First-principles data

Within HSE06 + SOC, the InxAl1−xAs (x = 0.5)/Al0.5Ga0.5As0.5Sb0.5 interface on a (001) InP substrate is found to have a valence band offset ΔEv (positive if lower in Al0.5Ga0.5As0.5Sb0.5) of -0.456 eV, a calculated band gap of In0.5Al0.5As of 1.43 eV and a calculated band gap of Al0.5Ga0.5As0.5Sb0.5 of 1.46 eV.
The O_N–V_N pair in beta-Si3N4 [P6_3/m] was studied in HSE06 (remark: the host may rearrange around O_N–v_N(-4); O_N–v_N(-4) may not be converged), where its net spin moment at charge -4 equals 0 Bohr magnetons.
orthorhombic AuSn4(001)/hexagonal InGaO3(0001) was studied in r2SCAN+rVV10, where its minimum atom–atom distance between film and substrate equals 2.06 angstrom and its interface dipole barrier equals -0.01 eV.
Y4MgAl12 [Im-3m] was studied in r2SCAN, where its orbital-resolved DOS at EF for Y 4d (eV⁻¹ per Y atom) equals 0.65 and its orbital-resolved DOS at EF for Al 3p (eV⁻¹ per Al atom) equals 0.31.
Within r2SCAN+rVV10 with HSE06 band edges, Se vacancy in CdZn3Se4 [P-4m2] (site 2g at 0 0.5 0.14) (remark: further charges may be stable) is found to have an E(2+/0) - E_VBM of 0.70 eV and an E_CBM - E(2+/0) of 1.40 eV.
ScNiZn [Cmcm] was studied in r2SCAN, where its average atomic basin volume of scandium from Bader analysis equals 11.4 Å^3, its average atomic basin volume of nickel from Bader analysis equals 18.6 Å^3 and its average atomic basin volume of zinc from Bader analysis equals 15.8 Å^3.
Within PBEsol, Y4BiTe3 [Cmmm] is found to have a mean atomic volume of 28.7 Å3/atom.
Within r2SCAN+rVV10, Ba2SiPo2S2 [P21/m] is found to have an energy above the convex hull of 0.0 meV per atom, an E_coh of 4.40 eV/atom, a ρ of 5.75 g/cm³ and a formation energy with SOC of -1.449 eV/atom.